Computed values

With HSE06 + spin-orbit coupling, we obtain for hole carriers in rhombohedral SrPdF6 [R-3, #148] (remark: The holes are so heavy that they may hop rather than move in bands, which the calculation assumes) a maximum S²σ/τ at 300 K of 11 ×10¹⁰ W/(m K² s), a maximum S²σ/τ at 600 K of 9.4 ×10¹⁰ W/(m K² s) and a maximum S²σ/τ at 900 K of 8.8 ×10¹⁰ W/(m K² s).
With HSE06 + spin-orbit coupling, we obtain for electron transport in rhombohedral Rb3(B12H12)Cl [R-3m, #166] a maximum S²σ/τ at 300 K of 2.8 ×10¹⁰ W/(m K² s), a maximum S²σ/τ at 600 K of 9.9 ×10¹⁰ W/(m K² s) and a maximum S²σ/τ at 900 K of 20 ×10¹⁰ W/(m K² s).
With HSE06 + spin-orbit coupling, we obtain for electron transport in double perovskite Ba2InTaO6 a maximum S²σ/τ at 300 K of 26 ×10¹⁰ W/(m K² s), a maximum S²σ/τ at 600 K of 41 ×10¹⁰ W/(m K² s) and a maximum S²σ/τ at 900 K of 45 ×10¹⁰ W/(m K² s).
Calculations on hole carriers in orthorhombic BaSr3Si2 [Pmc2_1, #26] with r²SCAN + spin-orbit coupling (remark: The undoped crystal's own electrons and holes change the coefficient by 10 μV/K or more up to 10¹⁹ per cm³ at 600 K and up to 10²⁰ at 900 K, and the second set's often at heavier doping and lower temperature too. Those values, of which some even have their sign reversed, hang on the gap, and on giving electrons and holes the same relaxation time. r2SCAN usually makes a gap too narrow. HSE06 gives these bands a gap of 0.56 eV) yield a maximum S²σ/τ at 300 K of 4.6 ×10¹⁰ W/(m K² s).
Calculations on electron transport in ottemannite Sn2S3 with r²SCAN + spin-orbit coupling (remark: The undoped crystal's own electrons and holes change the coefficient by 10 μV/K or more up to 10¹⁹ per cm³ at 900 K, and the second set's often at heavier doping and lower temperature too. Those values hang on the gap, and on giving electrons and holes the same relaxation time. r2SCAN usually makes a gap too narrow. HSE06 gives these bands a gap of 1.23 eV) yield a maximum S²σ/τ at 300 K of 23 ×10¹⁰ W/(m K² s), a maximum S²σ/τ at 600 K of 43 ×10¹⁰ W/(m K² s) and a maximum S²σ/τ at 900 K of 55 ×10¹⁰ W/(m K² s).
Calculations on hole carriers in monoclinic CH3NH3AsO2·H2O [P2_1, #4] with HSE06 + spin-orbit coupling yield a maximum S²σ/τ at 300 K of 5.4 ×10¹⁰ W/(m K² s), a maximum S²σ/τ at 600 K of 9.5 ×10¹⁰ W/(m K² s) and a maximum S²σ/τ at 900 K of 12 ×10¹⁰ W/(m K² s).
Calculations on holes in CaSc2O4 [Fd-3m] with r²SCAN + spin-orbit coupling yield a maximum S²σ/τ at 300 K of 40 ×10¹⁰ W/(m K² s), a maximum S²σ/τ at 600 K of 53 ×10¹⁰ W/(m K² s) and a maximum S²σ/τ at 900 K of 52 ×10¹⁰ W/(m K² s).
Calculations on hole carriers in monoclinic Cd2Sn2As3P [C2, #5] with HSE06 + spin-orbit coupling yield a maximum S²σ/τ at 300 K of 7.8 ×10¹⁰ W/(m K² s), a maximum S²σ/τ at 600 K of 28 ×10¹⁰ W/(m K² s) and a maximum S²σ/τ at 900 K of 54 ×10¹⁰ W/(m K² s).
With r²SCAN + spin-orbit coupling, we obtain for electron transport in tetragonal CuHg2BSe4 [I-4, #82] (remark: The undoped crystal's own electrons and holes change the coefficient by 10 μV/K or more up to 10¹⁸ per cm³ at 300 K, up to 10¹⁸ at 600 K and up to 10¹⁹ at 900 K, and the second set's often at heavier doping and lower temperature too. Those values hang on the gap, and on giving electrons and holes the same relaxation time. r2SCAN usually makes a gap too narrow) a maximum S²σ/τ at 300 K of 2.4 ×10¹⁰ W/(m K² s), a maximum S²σ/τ at 600 K of 11 ×10¹⁰ W/(m K² s) and a maximum S²σ/τ at 900 K of 23 ×10¹⁰ W/(m K² s).
Calculations on electron transport in rhombohedral Mg4ZnSe5 [R3m, #160] with HSE06 + spin-orbit coupling yield a maximum S²σ/τ at 300 K of 1.8 ×10¹⁰ W/(m K² s), a maximum S²σ/τ at 600 K of 4.9 ×10¹⁰ W/(m K² s) and a maximum S²σ/τ at 900 K of 8.2 ×10¹⁰ W/(m K² s).
With r²SCAN + spin-orbit coupling, we obtain for electron transport in tetragonal Cu2MgSnSe4 [I-42m, #121] (remark: The undoped crystal's own electrons and holes change the coefficient by 10 μV/K or more up to 10¹⁸ per cm³ at 600 K and up to 10¹⁹ at 900 K, and the second set's often at heavier doping and lower temperature too. Those values hang on the gap, and on giving electrons and holes the same relaxation time. r2SCAN usually makes a gap too narrow. HSE06 gives these bands a gap of 0.91 eV) a maximum PF/τ at 300 K with a Seebeck coefficient of at least 100 μV/K in magnitude of 0.88 ×10¹⁰ W/(m K² s) and a maximum PF/τ at 600 K with a Seebeck coefficient of at least 100 μV/K in magnitude of 2.9 ×10¹⁰ W/(m K² s).
With r²SCAN + spin-orbit coupling, we obtain for hole carriers in tetragonal MgHfPt2Sb2 [I-42d, #122] (remark: The undoped crystal's own electrons and holes change the coefficient by 10 μV/K or more up to 10¹⁹ per cm³ at 300 K, up to 10¹⁹ at 600 K and up to 10²⁰ at 900 K, and the second set's often at heavier doping and lower temperature too. Those values hang on the gap, and on giving electrons and holes the same relaxation time. HSE06 gives these bands a gap of 0.07 eV) a maximum S²σ/τ at 300 K of 4.3 ×10¹⁰ W/(m K² s), a maximum S²σ/τ at 600 K of 16 ×10¹⁰ W/(m K² s) and a maximum S²σ/τ at 900 K of 35 ×10¹⁰ W/(m K² s).